Calculated properties

According to DFT (r2SCAN), the (112) Fe1 Ga5 U1 surface (space group #123) (top layer 2 Ga, then UFeGa) has an E_vac − E_F of 4.00 eV. At the hybrid DFT (HSE06) level, SrLa4Al4TiO15 (space group Cmmm) shows a calculated band-gap energy of 4.23 eV. According to r²SCAN+rVV10, Ge1 La8 Se7 (space group #225) has an average Bader volume of La of 23.5 Å^3, an average Bader volume of Ge of 35.4 Å^3 and an average Bader volume of Se of 33.1 Å^3. At the r²SCAN+U+rVV10 level, F11 O1 V3 (space group #4) shows a maximum spin moment within an atomic sphere of 0.75 μB, an average spin splitting within 1 eV below the valence band maximum of 0.027 eV and an average spin splitting in the lowest 1 eV of unoccupied states of 0.023 eV. According to DFT-PBEsol, Hf2Zr2NbN5 (space group R-3m) (on the lattice of Hf2Ti2NbN5) (remark: doubtful) has a DOS within ~0.2 eV of E_F of 0.329 states/eV per atom. At the r²SCAN+rVV10 with HSE06 band edges level, a substitutional Se impurity at the Cl site in Al1 Cl6 I1 (space group #4) (Wyckoff 2a, (x, y, z) = (0.31, 0.71, 0.47), μ_i fixed by the compound's decomposition products) (remark: further charges may be stable) shows a defect formation energy E^f for a mid-gap Fermi level of 2.82 eV. According to DFT (r2SCAN), Al1 Co2 Zr2 (space group #127) has a ρλ product along the least favorable axis of 19.4 ×10⁻¹⁶ Ω m². According to DFT (r2SCAN), Ga1 Ni2 Sc6 (space group #71) has a formation enthalpy of -0.42 eV atom⁻¹. At the r²SCAN + spin-orbit coupling level, holes in C12H14O16Zn3 (space group P-1) (remark: The holes are so heavy that they may hop rather than move in bands, which the calculation assumes) shows a S (300 K, doping 1e+18 cm⁻³) of 728 μV/K, a S (300 K, doping 1e+19 cm⁻³) of 530 μV/K, a S (300 K, doping 1e+20 cm⁻³) of 330 μV/K and a S (300 K, doping 1e+21 cm⁻³) of 116 μV/K. At the DFT (r2SCAN) level, Au2 In1 La3 (space group #123) shows a second-order elastic constant C11 of 87.0 GPa, a second-order elastic constant C12 of 46.4 GPa, a second-order elastic constant C13 of 55.8 GPa, a second-order elastic constant C33 of 83.0 GPa, a second-order elastic constant C44 of 21.1 GPa and a second-order elastic constant C66 of 27.5 GPa. At the DFT (r2SCAN) level, Ge1 N4 Zn2 Zr1 (space group #14) shows a calculated minimum vertical gap between the valence and conduction bands of 0.92 eV. At the DFT (r2SCAN) level, In1 Sb1 Sn4 (space group #166) shows a formation energy ΔE_cp relative to the most competing phases of 133 meV atom⁻¹ and an electronic density of states at the Fermi level N(E_F) of 0.32 per eV per atom. According to DFT (r2SCAN), Ni1 Ru1 Si2 (space group #4) has a V/N of 12.0 Å^3/atom. According to r²SCAN+rVV10, In3 La1 Se6 (space group #11) has a hole effective mass at 2° from the c axis of 0.70 mₑ, a hole eff. mass (b direction) of 0.98 mₑ and a hole effective mass at 2° from the normal to the bc plane of 5.7 mₑ. At the r²SCAN+rVV10 level, the (110) Al1 S6 Y3 surface (space group #36) shows a VBM depth below vacuum of 5.97 eV. At the r²SCAN+rVV10 level, a-Ta2O5-Nb2O5 (molar ratio 86:14) (remark: a learned potential made the glass; this method failed its lab check; its conductivities tend to be low) shows a κ_AF at 300 K of 0.687 W/m-K and a thermal diffusivity a (T = 300 K) of 0.316 mm²/s. According to r²SCAN+rVV10, Rb4TlNp3Se8 (space group R-3m) has a DOS at E_F with SOC of 0.36 per eV per atom. According to hybrid DFT (HSE06), Cu1 Hf1 Ti1 (space group #107) (uniaxial [100] strain of +3%) has a DOS within ~0.2 eV of E_F of 0.369 states/eV per atom, a mean Fermi velocity ⟨v_F⟩ of 4.251 10⁵ m/s, an E_strain of 6.707 meV atom⁻¹ and a longitudinal stress in uniaxial tension (+) or compression (−) of 4.297 GPa. According to DFT (r2SCAN), Zr5Co2Au (space group I4/mcm) has a Zr–Co nearest-neighbor distance of 2.63 Å and a Zr–Au nearest-neighbor distance of 2.87 Å. According to DFT-PBEsol, Cl1 Hf1 S2 Tl1 (space group #11) (uniaxial [010] strain of -1.5%) has a lowest q = 0 optical phonon frequency ν_opt (minus sign if imaginary) of 26.62 cm-1. According to HSE06 + spin-orbit coupling, Ir1 Li1 Sn4 (space group #140) has a Seebeck coefficient along a at zero doping and T = 300 K of -15 μV/K, a Seebeck coefficient along a at zero doping and T = 600 K of -23 μV/K, a Seebeck coefficient along a at zero doping and T = 900 K of -26 μV/K, a S_c (undoped, 300 K) of -24 μV/K, a S_c (undoped, 600 K) of -18 μV/K and a S_c (undoped, 900 K) of -9 μV/K. According to r²SCAN + spin-orbit coupling, hcp Fe has a net spin magnetization of 2.62 T. Measurements on Fe (bcc, Im-3m) find a saturation magnetisation of 2.14 T. At the DFT (r2SCAN) level, Cu1 Li3 O3 (space group #136) (T = 300 K) shows a κ_L ∥ a (within one 100 nm grain) of 4.1 W/m-K, a single-grain lattice thermal conductivity κ_l (b axis, 100 nm grain) of 4.1 W/m-K and a κ_L ∥ c (within one 100 nm grain) of 3.8 W/m-K. According to DFT (r2SCAN), Hf2 N1 Tl1 (space group #160) has a formation enthalpy of -1.04 eV atom⁻¹. At the DFT (r2SCAN) level, YPt3 on AlSb(001) shows an interface energy per unit area of -0.48 J/m2. At the DFT (r2SCAN) level, a substitutional C impurity at the N site (next to 1 In and 3 Zn) in Ge3 In2 N8 Zn3 (space group #35) (1 in every 16 substituted) shows a lattice constant a of 6.494 Å, a b of 6.570 Å, a c-axis lattice parameter of 9.482 Å, a mean dopant-site bond length (CN = 4) of 2.002 Å and an atomic volume change ΔΩ/Ω_0 of 0.443 %. At the PET-MAD-S 1.6 (machine-learned potential) level, Cu1 Ge2 P3 (space group #9) shows a formation enthalpy of -0.13 eV atom⁻¹. At the DFT (r2SCAN) level, chalcopyrite BeSnN2 (T = 600 K) shows a lattice thermal conductivity of 11 W/m-K, a phonon thermal conductivity of the isotopically pure crystal of 11 W/m-K, a lattice thermal conductivity at a crystallite size of 100 nm of 7.0 W/m-K, a thermal diffusivity due to phonons of 3.2 mm²/s, a heat capacity at constant volume (C_v) of 3.34 MJ/(m³ K) and a heat-capacity-weighted relative anharmonic linewidth (% of phonon frequency) of 1.4. At the DFT-PBEsol level, In4 La1 O12 Y3 (space group #6) shows a V/N of 13.1 Å^3/atom. According to DFT (r2SCAN), Cu1 Li2 (space group #123) (using the Ag2Cu cell parameters) has a DOS within ~0.2 eV of E_F of 0.359 states/eV per atom, a Drude ħω_p (rms average over x, y and z) of 6.654 eV, a ħω_p,ab of 7.114 eV, an intraband plasma energy for polarisation parallel to the c axis of 5.622 eV, a direction-averaged ρλ of 10.14 10⁻¹⁶ Ω m² and a ρλ perpendicular to the c-axis of 8.960 10⁻¹⁶ Ω m². At the PBEsol+DMFT level, Fe4 Mg1 Ti1 (space group #216) (uniaxial [111] strain of +0.5%) shows a calculated band-gap energy of 0.00 eV. According to DFT (r2SCAN), CsRbTeF6 (space group P3) has an energy above the convex hull of 3 meV atom⁻¹, a crystal binding energy relative to isolated atoms of 3.65 eV atom⁻¹, a mass density of 4.52 g/cm^3 and an E_form (SOC) of -2.640 eV atom⁻¹.